With DFT-r2SCAN, we obtain for YAs on Si(110) an interfacial energy σ of 1.22 J/m2. With DFT-r2SCAN, we obtain for TaW7(101) surface in No. 123 (outermost layer a half layer of TaW, subsurface 2 W) an electron work function of 4.0 eV. With r²SCAN shifted to the HSE06 gap, we obtain for CsK2CoO2 in I4/mmm a zero-frequency electronic refractive index of 1.92, a high-frequency relative permittivity of 3.68, a refractive index at 589 nm of 2.04, a long-wavelength birefringence of 0.140, a birefringence at a wavelength of 589 nm of 0.249 and a photon energy at which the direct absorption coefficient reaches 1 μm⁻¹ of 2.67 eV. With r²SCAN+rVV10 with HSE06 band edges, we obtain for Cmcm InPO4(010) on P42/mnm GeO2(101) a valence band discontinuity ΔEv (positive if higher in InPO4) of -1.71 eV and a conduction band discontinuity ΔEc (positive if higher in InPO4) of -0.936 eV.